DFT results

B2 LuIr by BLYP => a-axis length 3.411 Å [experiment: a = 3.332 Å (CsCl type)]
Sr7GeN6 [No. 60], Al_Ge, in equilibrium with the phases into which the crystal would decompose by r2SCAN with HSE06 band edges => defect formation enthalpy with the Fermi energy at midgap 0.93 eV
TiNb3Al2C2 [No. 156] by r2SCAN => B_0 176 GPa
Cmcm TaB(010) on top of Amm2 BaTiO3(100) by r2SCAN+rVV10 (remark: this method failed a lab check: work of separation) => interfacial work of separation 3.27 J/m^2
CuBSe2 [C2/m], at 300 K by r2SCAN => 50% thermal conductivity accumulation frequency at 100 nm grain size 69 cm-1, 90% thermal conductivity accumulation frequency at 100 nm grain size 166 cm-1
Cr2MnFeN [No. 123] by r2SCAN => D(E_F) 0.48 per eV per atom
CsNiPaTe3 [P21/m] by r2SCAN+rVV10 => unscreened plasma frequency 0.68 eV, root-mean-square Fermi velocity 1.34 ×10⁵ m/s, ρλ 202 ×10⁻¹⁶ Ω m², min. plasma freq. 0.19 eV, maximum plasma frequency 1.10 eV, product of resistivity and electron mean free path along the most favourable axis 89.1 ×10⁻¹⁶ Ω m²
Ti4Ge2N7 [No. 164] by r2SCAN => ΔH_f -1.2 eV/atom
Fe3Al2Si3 [No. 2], Nb_Al (15-fold site), 1 in 8 by r2SCAN => theoretical highest occupied to lowest unoccupied eigenvalue gap 0.173 eV
Hf2ReS3Te3 [No. 156] by LDA => atomic volume 23 Å^3/atom
Sc2ZrPd [P4/mmm], -0.5% biaxial strain in the (001) plane by PBEsol => atomic volume 20 Å^3/atom
C7H12AgBrN2O7S [P-1] by HSE06 => theoretical minimum direct band gap 3.64 eV, theoretical E_gap with SO coupling 3.61 eV
K2NpHfS4 [P2/m] by HSE06 => theoretical band gap 0.0 eV
Zr6ZnS2 [No. 58] by r2SCAN => mean Bader basin volume V_Bader of Zr 18.5 Å³, mean Bader basin volume V_Bader of Zn 22.2 Å³, mean Bader basin volume V_Bader of S 21.1 Å³
BiTa7O19 [P6322] by r2SCAN => V_zz(Bi) 10.6 ×10²¹ V/m², EFG asymmetry (Bi) 0.00, abs(C_Q) for Bi 108 MHz, highest nuclear quadrupole resonance frequency of bismuth 17.9 MHz
In0.25Al0.625Ga0.125As–GaAs heterointerface, strained to GaAs (001) by HSE06 + spin-orbit coupling => conduction band step from In0.25Al0.625Ga0.125As to GaAs -0.247 eV, valence band step from GaAs to In0.25Al0.625Ga0.125As -0.238 eV, theoretical energy gap of In0.25Al0.625Ga0.125As 1.79 eV, theoretical energy gap of GaAs 1.30 eV